| crystal | symmetry | method | result |
|---|---|---|---|
| Ni2Pt | #63 | DFT (r2SCAN) | interband contribution to ε2 at 3 eV 11; interband contribution to ε2 at 5 eV 5.7 |
| Ca5Po4Se | #71 | r²SCAN+rVV10 | ⟨V_Bader⟩(Ca) 15.1 Å³; ⟨V_Bader⟩(Po) 52.0 Å³; ⟨V_Bader⟩(Se) 42.8 Å³ |